{"compound": "NaPt3B", "space_group": "P6/mmm, No. 191", "method": "DFT (r2SCAN)", "unit cell volume (Z = 2) [Å³]": 147.8}
{"compound": "Ag2InGaTe4", "space_group": "I-4, No. 82", "method": "r²SCAN+rVV10", "unit cell volume [Å³]": 508.3, "number of formula units Z": 2, "volume per atom [Å³]": 31.77}
{"compound": "Sr2MoOS3", "space_group": "P1, No. 1", "method": "DFT (r2SCAN)", "cell volume [Å³]": 1722, "number of formula units Z": 11}
{"compound": "CaZnSn", "space_group": "P63/mmc", "method": "r²SCAN+rVV10", "unit cell volume [Å³]": 147.7, "number of formula units Z": 2}
{"compound": "KLiTa2O6", "space_group": "Fm-3m, No. 225", "method": "r²SCAN+D3(BJ)", "unit cell volume [Å³]": 494.0, "number of atoms in the cell": 40, "volume per atom [Å³]": 12.35}
{"compound": "Sr6Ge2OS", "space_group": "P21/c", "method": "HSEsol", "unit cell volume [Å³]": 574.8, "number of formula units Z": 2, "volume per atom [Å³]": 28.74}
{"compound": "RbBSe3", "space_group": "P21/c, No. 14", "method": "DFT (PBEsol)", "conventional cell volume [Å³]": 526.3, "number of atoms in the cell": 20, "volume per atom [Å³]": 26.32}
{"compound": "Hf2ZrWN4", "space_group": "P3m1", "method": "DFT (PBEsol)", "cell volume [Å³]": 88.67, "number of atoms in the cell": 8}
{"compound": "WPtCu", "space_group": "P4/nmm", "method": "HISS", "unit-cell volume [Å³]": 84.79, "number of atoms in the cell": 6}
{"compound": "CaLa2GeN", "space_group": "P4/mmm, No. 123", "method": "hybrid DFT (HSE06)", "volume of the conventional unit cell [Å³]": 121.3, "number of formula units Z": 1}
{"compound": "Ag2IBr", "space_group": "P4/mmm", "method": "SevenNet-0 (machine-learned potential)", "unit cell volume [Å³]": 102.0, "number of formula units Z": 1}
{"compound": "gamma-CuTi-type ZrAg", "method": "MACE-MPA-0 (machine-learned potential)", "remark": "doubtful: it relaxed to a cell whose proportions differ from the given one's by over 8%", "volume of the conventional unit cell (4 atoms) [Å³]": 80.39, "volume per atom [Å³]": 20.10}
{"compound": "Rb2Zn3Se4", "space_group": "Ibam, No. 72", "method": "hybrid DFT (HSE06)", "unit cell volume (36 atoms) [Å³]": 999.0}
{"compound": "Fe2Ge4SeTe5", "space_group": "C2/m, No. 12", "method": "SevenNet-0 (machine-learned potential)", "cell volume [Å³]": 549.4, "number of formula units Z": 2}
{"compound": "Ca3Al3Sn2VO14", "space_group": "P321, No. 150", "method": "DFT (PBEsol)", "unit cell volume (23 atoms) [Å³]": 283.3, "volume per atom [Å³]": 12.32}
{"compound": "2H-copper scandium oxide", "space_group": "P63/mmc, No. 194", "method": "PET-OMAD-S (machine-learned potential)", "unit-cell volume [Å³]": 100.4, "number of formula units Z": 2}
{"compound": "Ba3PtAu2P3", "space_group": "R32, No. 155", "method": "PET-OMat-S (machine-learned potential)", "conventional cell volume (hexagonal axes, Z = 3) [Å³]": 697.8, "volume per atom [Å³]": 25.84}
{"compound": "UHfTa2C4", "space_group": "R-3m, No. 166", "method": "DFT (r2SCAN)", "unit cell volume (hexagonal axes) [Å³]": 295.4, "number of formula units Z": 3, "volume per atom [Å³]": 12.31}
{"compound": "CaGaGeH", "space_group": "P3m1, No. 156", "method": "DFT (PBEsol)", "unit cell volume [Å³]": 67.82, "number of formula units Z": 1, "volume per atom [Å³]": 16.96}
{"compound": "MgInSnBi", "space_group": "P4mm, No. 99", "method": "TM", "cell volume (4 atoms) [Å³]": 102.8}
{"compound": "Ga7N3SbAs3", "space_group": "R3", "method": "DFT (r2SCAN)", "volume of the conventional unit cell (hexagonal axes, Z = 3) [Å³]": 743.7}
{"compound": "TlSe-type KInS2", "space_group": "I4/mcm", "method": "r²SCAN+SOC", "unit-cell volume [Å³]": 409.9, "number of atoms in the cell": 16, "volume per atom [Å³]": 25.62}
{"compound": "Ni8GeSi7", "space_group": "Pm", "method": "DFT (PBEsol)", "volume of the unit cell [Å³]": 191.5, "number of atoms in the cell": 16}
{"compound": "MnNbS4", "space_group": "P-6m2, No. 187", "method": "PBE+D3(BJ)", "remark": "not the ground state", "cell volume V (Z = 1) [Å³]": 102.2}
{"compound": "Ni3CuPt2", "space_group": "C2/m, No. 12", "method": "DFT (r2SCAN)", "cell volume V [Å³]": 151.5, "number of atoms in the cell": 12}
{"compound": "La2Ni2O3N", "space_group": "Fmmm, No. 69", "method": "DFT (PBEsol)", "cell volume V [Å³]": 405.8, "number of atoms in the cell": 32}
{"compound": "ZrSi6CGe6", "space_group": "R3m, No. 160", "method": "DFT (PBEsol)", "unit-cell volume (hexagonal axes) [Å³]": 838.6, "number of formula units Z": 3}
{"compound": "TmNiGe3", "space_group": "Cmmm, No. 65", "method": "DFT (r2SCAN)", "cell volume V (20 atoms) [Å³]": 348.8, "volume per atom [Å³]": 17.44}
{"compound": "Au2GeMoO6", "space_group": "P-4, No. 81", "method": "DFT (r2SCAN)", "unit-cell volume [Å³]": 1123, "number of atoms in the cell": 80}
{"compound": "TlMnCl3 (thallium manganese trichloride)", "space_group": "Pnma, No. 62", "method": "hybrid DFT (HSE06)", "unit cell volume [Å³]": 526.8, "number of atoms in the cell": 20, "volume per atom [Å³]": 26.34}
{"compound": "Zr4PSe5", "space_group": "C2/m, No. 12", "method": "DFT (r2SCAN)", "unit cell volume (20 atoms) [Å³]": 463.8, "volume per atom [Å³]": 23.19}
{"compound": "InGa2P2Sb", "space_group": "Cm", "method": "SG4", "cell volume V (Z = 4) [Å³]": 586.2}